Simulation summary

* KNaPb₂Cl₆ in R3, No. 146: r2SCAN+rVV10 C15 0.2 GPa